DFT results

1. Sr2PdCuAs4 [Amm2]: r2SCAN conventional cell volume 346.1 Å³, number of atoms in the cell 16
2. scandium beryllium boride Sc₃Be₄B₄ [I4/mmm, no. 139]: PBEsol unit-cell volume (22 atoms) 224.0 Å³